With DFT (r2SCAN), we obtain for Co2LaAsN in Cmcm a volume of the conventional unit cell of 292.4 Å³ and a number of atoms in the cell of 20.

Calculations on Sb2S3 in Pnma with HSE06+D3 yield a volume of the conventional unit cell of 459.4 Å³, a number of atoms in the cell of 20 and a volume per atom of 22.97 Å³.

With DFT (r2SCAN), we obtain for CuIrNiAl in Pmmm a volume of the conventional unit cell of 49.39 Å³ and a number of atoms in the cell of 4.

With DFT (PBE), we obtain for Sb2O3 in P-3m1 a volume of the conventional unit cell (Z = 1) of 72.14 Å³.